We ran r2SCAN+rVV10 on Cd2Mg3S3Se2 [Imm2, #44] and found that its volume of the unit cell is 495.9 Å³, its number of formula units Z is 2 and its volume per atom is 24.79 Å³.

We ran r²SCAN on Ca8Pt [Fm-3m, #225] and found that its volume of the unit cell (Z = 4) is 1423 Å³.

When CsRb3Pb4Br12 [Im-3m] is calculated with PBEsol, the volume of the unit cell is 1612 Å³ and the number of atoms in the cell is 40.

We ran r2SCAN+rVV10 on Y2Co3Al [R-3m] and found that its volume of the unit cell (hexagonal axes) is 280.3 Å³, its number of formula units Z is 3 and its volume per atom is 15.57 Å³.

When Mg2SeS [P-4m2, #115] is calculated with mBEEF, the volume of the unit cell is 97.13 Å³ and the number of formula units Z is 1.

We ran r²SCAN on HfTa3C4 [Pm-3m, #221] and found that its volume of the unit cell is 91.12 Å³, its number of atoms in the cell is 8 and its volume per atom is 11.39 Å³.

We ran r²SCAN on KGdCu2As2 [P-3m1] and found that its volume of the unit cell (6 atoms) is 131.8 Å³.

When cubic boron monoarsenide [F-43m, #216] is calculated with PET-OMat-S (machine-learned potential), the volume of the unit cell is 111.9 Å³, the number of formula units Z is 4 and the volume per atom is 13.98 Å³.

When Zr2SiN4 [Pm, #6] is calculated with SevenNet-l3i5+D3(BJ) (machine-learned potential) (remark: doubtful: it relaxed to a cell whose proportions differ from the given one's by over 8%), the volume of the unit cell (14 atoms) is 199.6 Å³.

When Nb7Ru6B8 [Pm, #6] is calculated with r²SCAN, the volume of the unit cell is 248.2 Å³ and the number of atoms in the cell is 21.

We ran r²SCAN on Sc23Al40AsO96 [C222, #21] and found that its volume of the unit cell is 3184 Å³ and its number of atoms in the cell is 320.

We ran r2SCAN+rVV10 on CaIr3PtSn3Sb9 [R3] and found that its volume of the unit cell (hexagonal axes) is 1225 Å³ and its number of formula units Z is 3.